Computed values

Crystal & Space group & Theory & Remark & Total magnetic moment [μB per formula unit] \\
\hline
thortveitite (scandium disilicate) & - & DFT (r2SCAN) & - & 0.00 \\
Ca5CdSn3 & Cmcm & DFT (r2SCAN) & - & 0.00 \\
rhombohedral NbNBr & R$\bar{3}$m, #166 & DFT (r2SCAN) & - & 0.00 \\
TaFe2 & Fd-3m & rMS-RPBEl & - & 2.78 \\
tetragonal Ag$_{6}$GeO$_{4}$(SO$_{4}$) & I4$_{1}$/amd, #141 & r²SCAN+rVV10 & - & 0.00 \\
spinel MgV$_{2}$O$_{4}$ & Fd$\bar{3}$m, #227 & r²SCAN+D3(BJ)-ATM & not the ground state & 4.00 \\
trigonal CoGaTaS$_{5}$ & P$\bar{3}$m1, #164 & r²SCAN+rVV10 & the magnetic order is undecided & 0.58 \\
B2 CoFe & - & PBEsol+SOC & - & 4.47 \\
hexagonal MoReOs$_{6}$ & P$\bar{6}$m2, #187 & DFT (r2SCAN) & - & 0.00 \\
monoclinic NbMoO$_{4}$ & P2$_{1}$, #4 & DFT (r2SCAN) & - & 0.00 \\
orthorhombic hafnium oxide (HfO$_{2}$) & Pmn2$_{1}$, #31 & PBE0 & - & 0.00 \\
orthorhombic K$_{2}$TeOF$_{4}$ & Cmcm, #63 & r²SCAN+rVV10 & - & 0.00 \\
ReAl & P4/nmm & DFT (r2SCAN) & - & 0.00 \\
triclinic Tl$_{2}$Te$_{3}$O$_{7}$ & P$\bar{1}$, #2 & DFT (r2SCAN) & - & 0.00 \\
AgIrS2 & R3m & DFT (r2SCAN) & - & 0.00 \\
tetragonal Ni$_{2}$GaSi$_{2}$ & P4/mmm, #123 & DFT (r2SCAN) & - & 0.00 \\
Li3Rh2Sn3 & Pn-3m & DFT (r2SCAN) & - & 0.00 \\
CsPdTe & C2/m & r²SCAN+rVV10 & - & 0.00 \\
triclinic Pb$_{2}$Si$_{23}$O$_{47}$(O$_{2}$) & P1, #1 & DFT (r2SCAN) & - & 0.00 \\
monoclinic AuSc$_{15}$Ge$_{8}$Se$_{32}$ & C2/m, #12 & r²SCANh & - & 0.00 \\
CoAgRu2 & P6/mmm & DFT (PBE) & another spin order may be lower & 4.66 \\
Ru2PdPt & P2/m & DFT (r2SCAN) & - & 0.00 \\
PbLaSn2GeP3S12 & P1 & SCAN & - & 0.00 \\
AlB2-type uranium disilicide & - & DFT-LDA & other calculations of this phase find no net moment & 1.15 \\
monoclinic hydrogen iodide (HI) & C2/c, #15 & r²SCAN+rVV10 & - & 0.00 \\
triclinic Ba$_{4}$Bi$_{2}$Cd$_{2}$O$_{10}$(O$_{2}$) & P1, #1 & r²SCAN+rVV10 & - & 0.00 \\
InAlBi2 & P4/nmm & r²SCAN+rVV10 & - & 0.00 \\
CaAl2C2 & P-3m1 & DFT (r2SCAN) & - & 0.00 \\
hexagonal Rh$_{3}$Tl$_{2}$Pb & P6/mmm, #191 & DFT (PBEsol) & - & 0.00 \\
TiAu2 & I4/mmm & revPBE & in its own antiferromagnetic order & 0.00 \\
InAlF6 & R-3 & r²SCAN+rVV10 & - & 0.00 \\
rhombohedral KLaTe$_{2}$ & R$\bar{3}$m, #166 & r²SCAN+rVV10 & - & 0.00 \\